## Hf₃Co₂ [Immm]
r2SCAN meta-GGA results
NN Co–Co separation: 2.39 angstrom
first-neighbor distance r(Hf–Co): 2.50 angstrom

## RhPtGaAl [P4mm]
r2SCAN meta-GGA results
first-neighbor distance r(Rh–Ga): 2.61 angstrom
first-neighbor distance r(Rh–Al): 2.62 angstrom
first-neighbor distance r(Pt–Al): 2.64 angstrom

## La₃Fe₂O₁₀ [C2/m]
r2SCAN meta-GGA results
first-neighbor distance r(Fe–O): 1.81 angstrom
first-neighbor distance r(La–O): 2.38 angstrom

## TiFe₂Ni₉ [P4/mmm]
r2SCAN meta-GGA results
first-neighbor distance r(Fe–Ni): 2.48 angstrom
NN Ni–Ni separation: 2.48 angstrom
first-neighbor distance r(Ti–Ni): 2.50 angstrom

## RbF·H2O [Pnma]
r2SCAN meta-GGA results
first-neighbor distance r(O–H): 0.99 angstrom
first-neighbor distance r(H–F): 1.62 angstrom
first-neighbor distance r(Rb–F): 2.83 angstrom

## CoBe2 [Cmcm]
r2SCAN meta-GGA results
NN Be–Be separation: 2.19 angstrom
first-neighbor distance r(Co–Be): 2.20 angstrom

## Cs₂AsBr₅ [I4mm]
r2SCAN+rVV10 results
first-neighbor distance r(As–Br): 2.37 angstrom
first-neighbor distance r(Cs–Br): 3.71 angstrom

## Y₃Pt₅ [Cmmm]
r2SCAN meta-GGA results
first-neighbor distance r(Y–Pt): 2.82 angstrom
NN Pt–Pt separation: 2.88 angstrom